First-principles data

With r2SCAN, we obtain for a (100)-oriented CoCu2Ga7 surface (P4/mnc, #128) (no spin) a surface energy of 0.88 J/m2.
Calculations on BiS3Ti (Pnma, #62) with r2SCAN+rVV10 yield a mean Bader basin volume (Bi) of 22.5 Å³, a mean Bader basin volume (Ti) of 9.7 Å³ and a mean Bader basin volume (S) of 24.8 Å³.
With r2SCAN, we obtain for AsGaV6 (Pm-3, #200) a net magnetic moment of 0.14 μB/atom.
Calculations on O8P2SnTi (P21/m, #11) with r2SCAN+rVV10 yield an elastic constant (C46) of 1.6 GPa.
Calculations on Br6CdK4 (R-3c, #167) with r2SCAN+rVV10 yield a rms displacement at 298 K (K, c) of 0.165 Å, a rms displacement at 298 K (K, perpendicular to c) of 0.177 Å, a rms displacement at 298 K (Cd, c) of 0.128 Å, a rms displacement at 298 K (Cd, perpendicular to c) of 0.134 Å, a rms displacement at 298 K (Br, c) of 0.151 Å and a rms displacement at 298 K (Br, perpendicular to c) of 0.156 Å.
With SOGGA, we obtain for Pb5Se7Sn2 (Immm, #71) (remark: doubtful: it includes the strain energy of another functional's geometry) a formation energy of -0.48 eV/atom.
Calculations on Al2LuO12Sr2Ti2Y (P1, #1) with HSE06 yield a theoretical least direct gap of 4.95 eV and a theoretical band gap with spin-orbit coupling of 4.91 eV.
Calculations on H2ITb (R-3m, #166) with r2SCAN+rVV10 (remark: 4f levels left out) yield an energy above hull of 0.0 meV/atom, a density of 6.73 g/cm³ and a formation energy with spin-orbit coupling of -1.070 eV/atom.